| formula | symmetry | case | measured | theory | result |
|---|---|---|---|---|---|
| hexagonal Ga5PdBa3 | P-62m, hexagonal | wavelength: 633, thickness: 10 | - | PBEsol, for the best-conducting or the mean polarisation | energy of the lowest plasmon for the best-conducting or the mean polarisation 9.72 eV |
| tetragonal BaO2 | I4/mmm | - | density 5.43 g/cm³ (tetragonal) | r2SCAN | density 5.65 g/cm³; energy above competing phases -208 meV/atom; cohesive energy 4.66 eV/atom |